Computed values

Task: estimate the DFT-r2SCAN result for monoclinic Ga8La3Rh3 in C2/m.
Answer: plasma energy ħω_p 2.71 eV, RMS Fermi velocity 4.16 ×10⁵ m/s, bulk resistivity × electron mean free path 29.9 ×10⁻¹⁶ Ω m², ħω_p,min 1.82 eV, ħω_p (max) 3.62 eV and figure of merit ρλ along the optimal transport axis 17.2 ×10⁻¹⁶ Ω m²